Within DFT-PBEsol, Li2CdSn (space group F-43m) is found to have a volume of the unit cell (Z = 4) of 302.1 Å³ and a volume per atom of 18.88 Å³.